| crystal | symmetry | case | method | result |
|---|---|---|---|---|
| tetragonal YOF | - | Zn_Y | the study of a defect (r²SCAN, against HSE06's band edges, with one trapped carrier's self-interaction removed) | defect's formation energy in mid-gap, under the growth that favours it 0.49 eV |
| MgNiFeSnSe4 | Pm | - | r²SCAN+rVV10 | density 5.47 g/cm³; energy above competing phases 81 meV/atom; cohesive energy 3.83 eV/atom; states at Fermi level 0.43 per eV per atom |